NbRuGa [P63/mmc] by r²SCAN -> field gradient Vzz (Nb) 1.66 ×10²¹ V/m², field gradient's asymmetry (Nb) 0.00, quadrupole coupling size (Nb) 12.9 MHz, highest NQR line (Nb) 2.15 MHz, field gradient Vzz (Ru) 3.66 ×10²¹ V/m², field gradient's asymmetry (Ru) 0.00